* AlTi2O5 [Cmcm]: r2SCAN meta-GGA magnetic moment 0.12 μB/atom